Calculated properties

Within DFT-r2SCAN, a (100)-oriented surface of PdCu5Ga2 intermetallic [P-4m2] is found to have a surface formation energy of 1.52 J m-2.